Simulation summary

According to r2SCAN+rVV10, orthorhombic Sc3BO6 (Cmc2_1) has a V/N of 10.0 Å3/atom.

According to r2SCAN+rVV10 with HSE06 band edges, La on Ca's site in CaGa2Se4 (I422) (remark: further charges may be stable) has a charge-state transition level (−/+) referenced to the VBM of 2.47 eV and a charge-state transition level (−/+) under the CBM of 0.15 eV.

According to r2SCAN+U, La2NiO4 (P42/ncm) has an E above hull of 10 meV per atom and a mass per unit volume of 6.95 g cm⁻³. In the lab, La2NiO4 (Fmmm) shows a density of 7.02 g/cm³ (powder, 298 K, from literature cell parameters, X-ray density).

According to r2SCAN meta-GGA, monoclinic Pt3Ni4W (C2/m) (remark: metallic, and in good metals electrons carry most of the heat) has a B/G of 2.54, a longitudinal speed of sound of 4.92 km/s, a shear wave velocity of 2.50 km/s, a Debye sound velocity vD of 2.80 km/s, a θD of 356 K and a minimum phonon thermal conductivity of 1.0 W/mK.

At the DFT (PBEsol) level, In2O3 (Pbcn) (-1.5% biaxial strain in the (010) plane) shows a theoretical minimum direct energy gap of 0.971 eV. In the lab, In2O3 (Ia-3) shows an optical gap of 3.75 eV (direct, undoped).

At the r2SCAN meta-GGA level, the beta-YF3 (0 1 0) surface (F-terminated, with YF beneath, from the bulk band edges) shows a surface EA of 0.99 eV.

At the r2SCAN meta-GGA level, monoclinic AuPdV (C2/c) shows an elastic modulus c44 of 72.1 GPa, an elastic modulus c55 of 29.9 GPa, an elastic modulus c66 of 84.9 GPa, an elastic modulus c15 of 15.9 GPa, an elastic modulus c25 of -21.1 GPa and an elastic modulus c35 of -30.2 GPa.

According to r2SCAN meta-GGA, orthorhombic Zn2Ag3Ca (Cmcm) has a 4d-projected electron count per Ag site in the occupied bands of 9.9, a DOS-weighted average of E − EF over occupied Ag 4d states of -5.15 eV, a 3d-projected electron count per Zn site in the occupied bands of 10 and a DOS-weighted average of E − EF over occupied Zn 3d states of -7.59 eV.

At the r2SCAN meta-GGA level, Ag4Au3Zn (C2/m) shows an electronic DOS at the Fermi energy of 0.26 per eV per atom.

According to r2SCAN meta-GGA, tetragonal Co2CeAs2 (I4/mmm) has a V/N of 16.6 Å3/atom.

At the r2SCAN+U shifted to the HSE06 gap level, orthorhombic NiCu2O3 (Pmmn) shows a refractive index for 589 nm light polarised parallel to the a-axis of 3.26, a real part of the refractive index for E ∥ b at 589 nm of 2.54 and a refractive index for 589 nm light polarised parallel to the c-axis of 2.31.

At the r2SCAN+rVV10 level, non-crystalline AlCaSiOx (Al:Ca:Si = 52:35:13) (remark: a learned potential made the glass) shows a specific heat capacity in the harmonic approximation at 500 K of 0.937 J/g·K and a specific heat capacity in the harmonic approximation at 600 K of 0.981 J/g·K.